Calculated properties

formula, symmetry, functional, remark, result
monoclinic Y₅Sc₃O₄, "C2, #5", PBEsol, -, cell volume (Z = 2) 428.8 Å³
trigonal Ba₂LaZnTe₂, "P-3m1, #164", r²SCAN, -, cell volume (6 atoms) 237.1 Å³
monoclinic Sr₃WP₄, "P2₁/c, #14", r²SCAN, -, cell volume (Z = 4) 888.6 Å³
cubic K₃NaTa₄O₁₂, "Im-3m, #229", r²SCAN, -, cell volume 504.0 Å³; number of atoms in the cell 40; volume per atom 12.60 Å³
monoclinic NiVTe₄, "P2₁/m, #11", PET-OMat-S (machine-learned potential), -, cell volume (12 atoms) 311.4 Å³
tetragonal MgScZn, "P4/nmm, #129", PET-OMat-S (machine-learned potential), -, cell volume 121.3 Å³; number of formula units Z 2
cubic HfNbV₄, "F-43m, #216", r²SCAN+SOC, -, cell volume 373.0 Å³; number of formula units Z 4; volume per atom 15.54 Å³
monoclinic CuAgAl₂S₃Te, "Cm, #8", HSE06, -, cell volume 349.6 Å³; number of formula units Z 2
cubic VPd₄Cu₃, "Im-3m, #229", r²SCAN, -, cell volume (16 atoms) 217.4 Å³
cubic Nb₄Co₈Al₃Si, "Pm-3m, #221", r²SCAN, -, cell volume (Z = 1) 207.2 Å³; volume per atom 12.95 Å³
orthorhombic PbZn₃Se₃Te, "Pmm2, #25", PBEsol, -, cell volume 217.9 Å³; number of atoms in the cell 8; volume per atom 27.24 Å³
tetragonal Pd₅HgAs, "P4/mmm, #123", r²SCAN, -, cell volume 114.2 Å³; number of formula units Z 1; volume per atom 16.32 Å³
La8SiP3Cl4, R-3m, r²SCAN+rVV10, -, "cell volume (hexagonal axes, Z = 3) 1298 Å³"
monoclinic CaMg₅InGa, "C2/c, #15", PBEsol, -, cell volume 744.6 Å³; number of formula units Z 4
monoclinic Li₃Mo₂AlO₆, "C2/m, #12", PET-OMat-S (machine-learned potential), -, cell volume (24 atoms) 228.7 Å³
tetragonal LaAuAlSi₂, "I4mm, #107", PBEsol, -, cell volume (10 atoms) 194.0 Å³; volume per atom 19.40 Å³
hexagonal CaYPt₄In₂, "P-6m2, #187", r²SCAN+SOC, -, cell volume (Z = 1) 161.6 Å³
hexagonal Zr₂Mn₃Ge, "P6₃/mmc, #194", r²SCAN, -, cell volume 201.6 Å³; number of formula units Z 2
tetragonal Ag₆InAu, "P4/mmm, #123", LDA, -, cell volume (8 atoms) 134.7 Å³
tetragonal HfFeGe, "P4/nmm, #129", SevenNet-l3i5 (machine-learned potential), doubtful: it relaxed to a cell whose proportions differ from the given one's by over 8%, cell volume 96.01 Å³; number of formula units Z 2
K2BaSnS4, Cm, r²SCAN+rVV10, -, cell volume 440.8 Å³; number of atoms in the cell 16
orthorhombic NaHoGeO₄, "Pnma, #62", r²SCAN, -, cell volume (28 atoms) 382.2 Å³; volume per atom 13.65 Å³
cubic ScIr₂Cd, "Fm-3m, #225", r²SCAN, -, cell volume 265.9 Å³; number of formula units Z 4
orthorhombic InWN₃, "Pnma, #62", r²SCAN, -, cell volume 269.4 Å³; number of atoms in the cell 20